First-principles data

* Cs2PtI6 [Fm-3m], element: Cs: a learned potential, harmonic, on a structure that the potential relaxed and DFT didn't upper-to-lower edge frequency ratio of the lowest phonon band gap (machine-learning potential, 1 if no gap) 1.41, zero-point vibrational energy (ZPVE) from a machine-learning interatomic potential 15.3 meV per atom, vibrational entropy at 298 K from a machine-learning potential 474.3 J/(mol K), average vibrational frequency of Cs from a machine-learning potential 52 cm⁻¹, 1D u_rms (Cs, 298 K, ML potential) 0.169 Å
* Li2MnF4 [Aea2]: a learned potential, harmonic, on a structure that the potential relaxed and DFT didn't upper-to-lower edge frequency ratio of the lowest phonon band gap (machine-learning potential, 1 if no gap) 1, zero-point vibrational energy (ZPVE) from a machine-learning interatomic potential 57.1 meV per atom, vibrational entropy at 298 K from a machine-learning potential 149.8 J/(mol K)